compound  symmetry  theory  mean Bader charge (Ge) [e]  mean Bader charge (Te) [e]
germanium telluride (GeTe)  R3̄m, rhombohedral  r²SCAN+rVV10  0.31  -0.31